DFT results

[r²SCAN] trigonal LaAlSi2 in P-3m1, trigonal: volume of the unit cell = 173.9 Å³, number of formula units Z = 2